DFT results

| formula | symmetry | functional | result |
|---|---|---|---|
| AlIr₃Ti₂ | Cmmm, No. 65 | r2SCAN meta-GGA | Ti 3d partial density of states at the Fermi level per eV per Ti atom 1.16; Ir 5d partial density of states at the Fermi level per eV per Ir atom 0.70; Al 3p partial density of states at the Fermi level per eV per Al atom 0.15 |
| Pd₁₄CrTi | P4/mmm, No. 123 | r2SCAN meta-GGA | Ti 3d partial density of states at the Fermi level per eV per Ti atom 0.37; Cr 3d partial density of states at the Fermi level per eV per Cr atom 1.69; Pd 4d partial density of states at the Fermi level per eV per Pd atom 1.03 |
| AlZn₃Ni₂La₂ | Cm, No. 8 | r2SCAN meta-GGA | La 5d partial density of states at the Fermi level per eV per La atom 0.51; La 4f partial density of states at the Fermi level per eV per La atom 0.077; Ni 3d partial density of states at the Fermi level per eV per Ni atom 0.26; Zn 3d partial density of states at the Fermi level per eV per Zn atom 0.008; Al 3p partial density of states at the Fermi level per eV per Al atom 0.39 |
| Ti4Cu2N | Fd-3m | r2SCAN meta-GGA | Ti 3d partial density of states at the Fermi level per eV per Ti atom 0.80; Cu 3d partial density of states at the Fermi level per eV per Cu atom 0.11; N 2p partial density of states at the Fermi level per eV per N atom 0.037 |
| Pd₂LaCa₃ | Pmc2₁, No. 26 | r2SCAN meta-GGA | Ca 3d partial density of states at the Fermi level per eV per Ca atom 0.47; La 5d partial density of states at the Fermi level per eV per La atom 1.44; La 4f partial density of states at the Fermi level per eV per La atom 0.096; Pd 4d partial density of states at the Fermi level per eV per Pd atom 0.11 |
| LaCu2Ag | R-3m | r2SCAN meta-GGA | La 5d partial density of states at the Fermi level per eV per La atom 1.52; La 4f partial density of states at the Fermi level per eV per La atom 0.10; Cu 3d partial density of states at the Fermi level per eV per Cu atom 0.10; Ag 4d partial density of states at the Fermi level per eV per Ag atom 0.059 |
| In₅Cu₃La₂ | Ibam, No. 72 | r2SCAN meta-GGA | La 5d partial density of states at the Fermi level per eV per La atom 0.84; La 4f partial density of states at the Fermi level per eV per La atom 0.082; Cu 3d partial density of states at the Fermi level per eV per Cu atom 0.10; In 5s partial density of states at the Fermi level per eV per In atom 0.038; In 5p partial density of states at the Fermi level per eV per In atom 0.32 |
| Ga₂Ni₉V | P4/mmm, No. 123 | r2SCAN meta-GGA | V 3d partial density of states at the Fermi level per eV per V atom 0.25; Ni 3d partial density of states at the Fermi level per eV per Ni atom 0.63; Ga 4s partial density of states at the Fermi level per eV per Ga atom 0.027; Ga 4p partial density of states at the Fermi level per eV per Ga atom 0.098 |
| Sn₅GaIn | P4/mmm, No. 123 | r2SCAN meta-GGA | In 5s partial density of states at the Fermi level per eV per In atom 0.13; In 5p partial density of states at the Fermi level per eV per In atom 0.30; Ga 4s partial density of states at the Fermi level per eV per Ga atom 0.11; Ga 4p partial density of states at the Fermi level per eV per Ga atom 0.25; Sn 5s partial density of states at the Fermi level per eV per Sn atom 0.090; Sn 5p partial density of states at the Fermi level per eV per Sn atom 0.42 |
| Al₄Cu₄La₃ | I4̄3m, No. 217 | r2SCAN meta-GGA | La 5d partial density of states at the Fermi level per eV per La atom 1.08; La 4f partial density of states at the Fermi level per eV per La atom 0.072; Cu 3d partial density of states at the Fermi level per eV per Cu atom 0.12; Al 3p partial density of states at the Fermi level per eV per Al atom 0.44 |
| Ga₁₂PtSc₄ | Im3̄m, No. 229 | r2SCAN meta-GGA | Sc 3d partial density of states at the Fermi level per eV per Sc atom 0.33; Pt 5d partial density of states at the Fermi level per eV per Pt atom 0.066; Ga 4s partial density of states at the Fermi level per eV per Ga atom 0.037; Ga 4p partial density of states at the Fermi level per eV per Ga atom 0.11 |
| ZnNiPr | P6̄2m, No. 189 | r2SCAN meta-GGA | Pr 5d partial density of states at the Fermi level per eV per Pr atom 0.89; Ni 3d partial density of states at the Fermi level per eV per Ni atom 0.43; Zn 3d partial density of states at the Fermi level per eV per Zn atom 0.009 |
| Rh₅Mn₃ | Amm2, No. 38 | r2SCAN meta-GGA | Mn 3d partial density of states at the Fermi level per eV per Mn atom 0.60; Rh 4d partial density of states at the Fermi level per eV per Rh atom 1.33 |
| MnMg₁₄CuO₁₆ | Pmmm, No. 47 | r2SCAN+U | Cu 3d partial density of states at the Fermi level per eV per Cu atom 1.10; Mn 3d partial density of states at the Fermi level per eV per Mn atom 0.35; O 2p partial density of states at the Fermi level per eV per O atom 0.050 |
| SnNi₃La₃ | P6₃/m, No. 176 | r2SCAN meta-GGA | La 5d partial density of states at the Fermi level per eV per La atom 0.59; La 4f partial density of states at the Fermi level per eV per La atom 0.056; Ni 3d partial density of states at the Fermi level per eV per Ni atom 0.36; Sn 5s partial density of states at the Fermi level per eV per Sn atom 0.016; Sn 5p partial density of states at the Fermi level per eV per Sn atom 0.49 |
| AlMo₄V | C2/m, No. 12 | r2SCAN meta-GGA | V 3d partial density of states at the Fermi level per eV per V atom 0.71; Mo 4d partial density of states at the Fermi level per eV per Mo atom 0.65; Al 3p partial density of states at the Fermi level per eV per Al atom 0.32 |
| PdIr₂Mg₆ | P3̄m1, No. 164 | r2SCAN meta-GGA | Ir 5d partial density of states at the Fermi level per eV per Ir atom 0.23; Pd 4d partial density of states at the Fermi level per eV per Pd atom 0.066 |
| Pd₉Nb₂Hf | I4/mmm, No. 139 | r2SCAN meta-GGA | Hf 5d partial density of states at the Fermi level per eV per Hf atom 0.47; Nb 4d partial density of states at the Fermi level per eV per Nb atom 0.83; Pd 4d partial density of states at the Fermi level per eV per Pd atom 0.14 |
| Sn₆Fe₆Y | P6/mmm, No. 191 | r2SCAN meta-GGA | Y 4d partial density of states at the Fermi level per eV per Y atom 0.77; Fe 3d partial density of states at the Fermi level per eV per Fe atom 0.55; Sn 5s partial density of states at the Fermi level per eV per Sn atom 0.038; Sn 5p partial density of states at the Fermi level per eV per Sn atom 0.17 |
| ruthenium | P6₃/mmc, No. 194 | r2SCAN meta-GGA | Ru 4d partial density of states at the Fermi level per eV per Ru atom 0.99 |
| SnAl₂MgBa | Imm2, No. 44 | r2SCAN meta-GGA | Ba 5d partial density of states at the Fermi level per eV per Ba atom 0.25; Al 3p partial density of states at the Fermi level per eV per Al atom 0.24; Sn 5s partial density of states at the Fermi level per eV per Sn atom 0.049; Sn 5p partial density of states at the Fermi level per eV per Sn atom 0.22 |
| PtLa₄TeSe₂ | P2/m, No. 10 | r2SCAN+rVV10 | La 5d partial density of states at the Fermi level per eV per La atom 0.92; La 4f partial density of states at the Fermi level per eV per La atom 0.11; Pt 5d partial density of states at the Fermi level per eV per Pt atom 0.10; Te 5s partial density of states at the Fermi level per eV per Te atom 0.003; Te 5p partial density of states at the Fermi level per eV per Te atom 0.066; Se 4p partial density of states at the Fermi level per eV per Se atom 0.074 |
| ordered YGa₀.₂Al₀.₈ | P4/mmm, No. 123 | r2SCAN meta-GGA | Y 4d partial density of states at the Fermi level per eV per Y atom 0.42; Ga 4s partial density of states at the Fermi level per eV per Ga atom 0.065; Ga 4p partial density of states at the Fermi level per eV per Ga atom 0.20; Al 3p partial density of states at the Fermi level per eV per Al atom 0.14 |
| Pt₄YSr | F4̄3m, No. 216 | r2SCAN meta-GGA | Sr 4d partial density of states at the Fermi level per eV per Sr atom 0.40; Y 4d partial density of states at the Fermi level per eV per Y atom 0.67; Pt 5d partial density of states at the Fermi level per eV per Pt atom 0.54 |